Calculations on K3NaMo2O8 (space group No. 15) with r²SCAN+rVV10 yield a magnetic moment of 0.00 μB/formula unit. With r²SCAN+U, we obtain for Li3UO4 (space group No. 139) a magnetic moment of 0.00 μB/formula unit. Calculations on CrCo8 (space group No. 139) with r2SCAN (remark: doubtful: the cells may be in different spin or electronic states, so their differences needn't come from the stated change; another spin order may be lower) yield a magnetic moment of 16.67 μB/formula unit. With PBE, we obtain for Mo6Mn4Ru5 (space group No. 136) a magnetic moment of 0.00 μB/formula unit. Calculations on Cs5SbI2 (space group P4/mmm) with optB86b-vdW yield a magnetic moment of 0.00 μB/formula unit. Calculations on SrCaZn (space group No. 129) with r²SCAN+rVV10 yield a magnetic moment of 0.00 μB/formula unit. With PBEsol, we obtain for TaVP (space group No. 62) a magnetic moment of 0.00 μB/formula unit. Calculations on K3NaRh2O6 (space group No. 12) with r2SCAN yield a magnetic moment of 0.00 μB/formula unit. With r²SCAN+D3(BJ), we obtain for Hf2VSe6 (space group No. 12) a magnetic moment of 1.19 μB/formula unit. Calculations on CrMn2Cl6 (space group C2/m) with HSE06 (remark: other calculations of this phase find no net moment) yield a magnetic moment of 14.00 μB/formula unit. Calculations on orthorhombic VIr with r²SCAN+rVV10 yield a magnetic moment of 0.00 μB/formula unit. With r2SCAN, we obtain for Mg2V3S5 (space group No. 15) a magnetic moment of 0.00 μB/formula unit. With r²SCAN+rVV10, we obtain for Ca2BiMnSe4 (space group No. 123) (remark: the magnetic order is undecided) a magnetic moment of 0.00 μB/formula unit. Calculations on AgAlI4 (space group No. 112) with r²SCAN+rVV10 yield a magnetic moment of 0.00 μB/formula unit. Calculations on Co2Pt2Ni3 (space group No. 65) with r2SCAN (remark: another spin order may be lower) yield a magnetic moment of 7.08 μB/formula unit. With r2SCAN, we obtain for CaPbTc2O6 (space group No. 31) a magnetic moment of 0.00 μB/formula unit. Calculations on SrNiHf2O6 (space group No. 51) with r²SCAN+U yield a magnetic moment of 0.00 μB/formula unit. Calculations on MnFe2Pt9 (space group No. 123) with LDA (VWN) yield a magnetic moment of 12.60 μB/formula unit. With BEEF-vdW, we obtain for GdCoSi3 (space group No. 107) (remark: other calculations of this phase find no net moment) a magnetic moment of 6.83 μB/formula unit. Calculations on HfSi2O6 (space group No. 136) with r2SCAN yield a magnetic moment of 0.00 μB/formula unit. With vdW-DF3-opt2, we obtain for La2TeBr2 (space group No. 166) a magnetic moment of 0.00 μB/formula unit. With PBE, we obtain for CuMn4AlSe8 (space group F-43m) a magnetic moment of 15.77 μB/formula unit. Calculations on MgMn2Ti3O8 (space group R-3m) with r2SCAN yield a magnetic moment of 0.00 μB/formula unit. With r²SCAN+rVV10, we obtain for MgSn2O5 (space group Cm) a magnetic moment of 0.00 μB/formula unit.